Calculated properties

[DFT-LDA] tungsten(IV) sulfide (WS2) in R-3m, no. 166: unit cell volume (hexagonal axes) = 149.3 Å³, number of atoms in the cell = 9
[GGA-PBEsol] monocalcium gallate (CaGa2O4) in Pna21, no. 33: unit cell volume = 725.8 Å³, number of atoms in the cell = 56, volume per atom = 12.96 Å³
[r²SCAN] bertrandite (Be4Si2O7(OH)2): unit cell volume = 604.5 Å³, number of formula units Z = 4
[r²SCAN+rVV10] C4H5N5O4 in Pc, no. 7: unit cell volume = 337.0 Å³, number of atoms in the cell = 36